Computed values

YNiNS (R-3m) by r2SCAN+D3(BJ) → ρ_calc 4.891 g/cm3, mean NN distance 2.194 Å, unit-cell parameter a 3.648 Å, length of lattice vector c 34.23 Å, average nearest-neighbor distance at the 4-coordinate Ni site 2.091 Å
an amorphous solid of 5.0% Ga, 25.0% Ge, 70.0% Se by atoms by r2SCAN+rVV10 (remark: a learned potential made the glass) → density d 4.16 g/cm3
Rh2Ag3Zn3 (Pmma) by r²SCAN → ρ_calc 10.11 g/cm3, signed distance to the hull of all other phases (positive above) 50 meV per atom, E_coh 3.20 eV atom⁻¹, electronic DOS g(EF) 0.34 per eV per atom
TaIr (Pmma) by r²SCAN → ρ_calc 19.55 g/cm3, signed distance to the hull of all other phases (positive above) 10 meV per atom, E_coh 8.18 eV atom⁻¹, electronic DOS g(EF) 0.71 per eV per atom